Calculations on ZnV2O4 [I41/a] with r2SCAN+U yield a lowest optical vibration of 169 cm⁻¹.